Within r²SCAN, InZn5Ag6 (space group No. 65) is found to have an energy above hull (E_hull) of 38 meV atom⁻¹, a cohesive energy of 2.26 eV/atom, a density of states at the Fermi level of 0.23 per eV per atom, a band value of the electronic specific heat coefficient of 6.5 mJ/(mol K²) and a crystal density of 9.27 g/cm3.

Within r²SCAN, Ni6GaSb (space group P4/mmm) is found to have an energy above hull (E_hull) of 6 meV atom⁻¹, a cohesive energy of 4.36 eV/atom, a density of states at the Fermi level of 0.61 per eV per atom, a band value of the electronic specific heat coefficient of 11.52 mJ/(mol K²), a crystal density of 9.57 g/cm3 and a SOC-corrected formation energy of -0.196 eV/atom.